Computed values

Task: estimate the r2SCAN+rVV10 result for Tl2PbNpCl8 [P2/m, #10].
Answer: cohesive energy 3.56 eV/atom and density 5.01 g/cm³

Q: What does r2SCAN+rVV10 give for Cs2CoMnSe4 [C2/c]?
A: The cohesive energy is 3.55 eV/atom and the density is 4.76 g/cm³.